Crystal; Space group; Method; Onset of fast impact ionization (II) by conduction electrons in one-shot GW [eV]; Onset energy of fast impact ionization for holes (G0W0) [eV]; hot-electron lifetime 15 eV above the conduction band edge (G0W0) [fs]; Calculated G0W0 band gap used for the impact ionization rates [eV]
HfO4Sn; Cmmm; G₀W₀@r2SCAN; 11.0; 16.1; 2.01; 4.69